Simulation summary

Task: estimate the GGA-PBEsol result for α-cristobalite SiO$_2$ (P4$_1$2$_1$2).
Answer: unit-cell volume 177.6 Å³ and number of atoms in the cell 12

Q: What does rev-vdW-DF2 give for Ge$_2$Bi$_2$Te$_5$ (R3m)?
A: The unit-cell volume (hexagonal axes) is 859.6 Å³ and the number of formula units Z is 3.